Computed values

With r²SCAN+U, we obtain for monoclinic NaSmCoWO<sub>6</sub> [P2<sub>1</sub>, No. 4] a Néel temperature T<sub>N</sub> with the 4f magnetic moments neglected of 9.9 K, a mean-field transition temperature T<sub>MF</sub> without 4f moments of 13 K, a Weiss temperature neglecting the 4f magnetic moments of -13 K, a magnon energy bandwidth of 2.6 meV, a maximum magnon propagation speed of 1.7 km/s and a lowest magnon velocity of 1.0 km/s.